Calculations on HfNb2O5 (space group P-1) with r²SCAN yield a unit-cell volume (32 atoms) of 444.5 Å³.